Simulation summary

compound & symmetry & system & method & remark & result \\
\hline
B2 Er1 Ir3 & P6/mmm & - & DFT (r2SCAN) & - & avg. Bader vol. (Er) 14.0 Å³; avg. Bader vol. (Ir) 17.2 Å³; avg. Bader vol. (B) 6.9 Å³ \\
S$_{2}$Sc$_{2}$Se & Fddd & temperature: 600, bands: hse06, carriers: electrons, doping: 19 & r2SCAN's bands fitted to HSE06's (with spin-orbit coupling) & - & energy gap E$_{g}$ of the band structure used, at the HSE06+SOC level 1.49 eV \\
FeNa$_{2}$Ni$_{2}$O$_{6}$ & C2/m & - & r2SCAN+U & - & energy above the hull (EAH) 28 meV/atom; mass density 4.41 g/cm³ \\
FeIrTi$_{2}$ & Fm$\bar{3}$m & - & optPBE-vdW & - & net magnetic moment μ 0.21 μB/atom \\
zinc-blende GaSb & F-43m & Zn on Ga's site next to a vacancy of Sb & DFT (r2SCAN) & the host may rearrange around Zn_Ga–v_Sb(-2) & metastable (-1/-2) level relative to the valence band maximum 0.26 eV \\
CaO$_{3}$Sn$_{2}$ & Pnma & - & r2SCAN+rVV10 & - & a-axis lattice thermal conductivity at 300 K (r2SCAN, phonon BTE) 10.26 W/(m K); κ$_{ph}$(300 K) parallel to b from the Peierls–Boltzmann equation at the r²SCAN level 2.47 W/(m K); lattice contribution to the c-axis thermal conductivity at 300 K from Boltzmann transport theory at the r2SCAN level 5.49 W/(m K); r2SCAN BTE mean free path Λ$_{50}$ at 50% thermal conductivity accumulation at 300 K 73.2 nm; r2SCAN BTE 4ph share of heat-carrying phonon scattering at T = 300 K 7.0 %; highest directional κ$_{L}$ at 300 K (r2SCAN+vdW) 10.3 W/(m K) \\
Al$_{4}$Cu$_{2}$Ir$_{2}$Ru & C2 & iron-for-ruthenium substitution, 1/4 substitution & hybrid DFT (HSE06) & - & mean density of states in a window of roughly ±0.4 eV centred on E$_{F}$ 0.406 states/eV per atom; near-E$_{F}$ spin polarization -7.45 %; net magnetic moment of the simulation cell (spin only) 5.145 μB; maximum local spin moment 3.118 μB \\
body-centered cubic vanadium & - & (001) slab, 10.4 Å slab & DFT-PBEsol & - & mean density of states in a window of roughly ±0.2 eV centred on E$_{F}$ 1.421 states/eV per atom \\
Au$_{2}$CaEuGe$_{2}$ & Imm2 & - & DFT (r2SCAN) & - & V$_{zz}$(Ca) 0.95 ×10²¹ V/m²; η$_{Q}$(Ca) 0.81; absolute value of the nuclear quadrupole coupling constant of calcium 0.941 MHz; Ca NQR frequency ν$_{NQR}$ (highest line) 0.188 MHz; V$_{zz}$(Eu) 2.84 ×10²¹ V/m² \\
La4CoPt & C2/c & - & DFT (r2SCAN) & - & V$_{zz}$(Co) -12.8 ×10²¹ V/m²; η$_{Q}$(Co) 0.30; absolute value of the nuclear quadrupole coupling constant of cobalt 130 MHz; Co NQR frequency ν$_{NQR}$ (highest line) 27.6 MHz \\
YZr6Sn4 & R-3m & - & DFT (r2SCAN) & - & perceptual lightness L* 74; a* (CIELAB colour) 0.00; CIE 1976 b* coordinate 3; metric chroma C*$_{ab}$ 3 \\
AsCu$_{2}$O$_{4}$ & I4$_{1}$/amd & tin-for-arsenic substitution, 1/4 substitution & DFT (r2SCAN) & - & mean density of states in a window of roughly ±0.4 eV centred on E$_{F}$ 0.279 states/eV per atom; near-E$_{F}$ spin polarization -98.78 %; net magnetic moment of the simulation cell (spin only) 5.001 μB; maximum local spin moment 0.490 μB \\
Dy1 Ge2 Ru2 & I4/mmm & - & DFT (r2SCAN) & without LO-TO splitting & top zone-centre optical mode 295 cm^-1 \\
Na$_{3}$NdSc$_{2}$Te$_{6}$ & C2/m & scandium vacancy, growth conditions most conducive to defect formation & r2SCAN+rVV10 with HSE06 band edges & further charges may be stable & formation energy at the VBM for charge state +1 1.50 eV; formation energy at the VBM for charge state -1 2.54 eV; formation energy at the VBM for charge state -2 2.86 eV; formation energy at the VBM for charge state -3 3.48 eV \\
P63/mmc PtSn(10-10) on Fm-3m CaO(100) & - & - & r2SCAN+rVV10 & this method failed a lab check: work of separation & work of interfacial separation 0.74 J/m² \\
Ag$_{3}$NO$_{3}$Se & R3c & fluorine-for-oxygen substitution, chemical potentials set by the host's decomposition products & r2SCAN with HSE06 band edges & further charges may be stable & formation energy at the VBM for charge state -1 1.57 eV \\